Sr2AlGeP (space group P21/m), at 600 K / r2SCAN+rVV10 / lattice thermal conductivity within one 100 nm grain (a) 0.71 W/(m K) / lattice thermal conductivity within one 100 nm grain (b) 1.8 W/(m K) / lattice thermal conductivity within one 100 nm grain (c) 0.64 W/(m K)